crystal  symmetry  method  result
In₅B₃N₈  Cmm2  PET-MAD-S 1.6 (machine-learned potential)  unit cell volume (Z = 2) 360.6 Å³
Li₂HoIO₆  R-3  r²SCAN  unit cell volume (hexagonal axes) 343.2 Å³; number of atoms in the cell 30
Pt4GeHf  P-6m2  GGA-PBEsol  unit cell volume (Z = 1) 96.06 Å³
wurtzite indium phosphide  P6₃mc  PET-MAD-S 1.6 (machine-learned potential)  unit cell volume 102.9 Å³; number of atoms in the cell 4
Zn₂Ag₃In₃ intermetallic  P-6m2  PET-MAD-S 1.6 (machine-learned potential)  unit cell volume (8 atoms) 153.3 Å³; volume per atom 19.16 Å³
PbSrTi₂O₆ (lead strontium titanium oxide)  P4mm  MACE-MPA-0 (machine-learned potential)  unit cell volume 126.2 Å³; number of formula units Z 1; volume per atom 12.62 Å³
thortveitite (Sc2Si2O7)  C2/m  r²SCAN  unit cell volume (22 atoms) 254.5 Å³
ZrGe₂O₆  P-31m  HSEsol  unit cell volume (9 atoms) 91.71 Å³; volume per atom 10.19 Å³